Computed values

LiSr2RuO6 in I4/m, No. 87 by DFT (PBE) → magnetic moment 0.81 μB per formula unit
EuAuSb in P6_3/mmc, No. 194 by r2SCAN meta-GGA → net magnetic moment 7.0 μB per formula unit
Sc5CuAl4 in P4/mmm, No. 123 by r2SCAN meta-GGA → magnetic moment 0.02 μB/formula unit
C6H16Cl4MnN2 in P21/m by r2SCAN+rVV10 → net magnetic moment 0.00 μB per formula unit
Cs2KMoBr3Cl3 in Fmm2 by HSE06 hybrid DFT (remark: another spin order may be lower) → net moment per formula unit 3.0 μB
CeCoNiBi2 in P4/nmm, No. 129 by DFT (PBEsol) → net moment per formula unit 0.29 μB
Zr2N2Te in P4_2/nmc, No. 137 by r2SCAN meta-GGA → total magnetic moment 0.00 μB/formula unit
CrPt6Al in P4/mmm by r2SCAN meta-GGA → net magnetic moment 3.02 μB/formula unit
Ga3Al5O12 in Imma, No. 74 by HSE06 hybrid DFT → net moment per formula unit 0.00 μB
Ni3Pt2Mn in P4/mmm, No. 123 by WC (remark: another spin order may be lower) → total magnetic moment 6.00 μB per formula unit
cubic pyrochlore Pb2Ta2O7 by r2SCAN meta-GGA → total spin moment 0.00 μB/formula unit
FeReF7 in P1, No. 1 by r2SCAN+U → magnetic moment 0.00 μB per formula unit
PuPdPb in P6_3/mmc, No. 194 by r2SCAN meta-GGA → total magnetic moment 0.00 μB per formula unit
Rb2FeO4 in Pnma, No. 62 by r2SCAN+U → magnetic moment per formula unit 0.00 μB
KEuPSe4 in P2_1/m, No. 11 by vdW-DF-cx → magnetic moment 6.91 μB/formula unit
AlFeB2O6 in R-3, No. 148 by HSE06 hybrid DFT (remark: not the ground state) → magnetic moment 5.0 μB per formula unit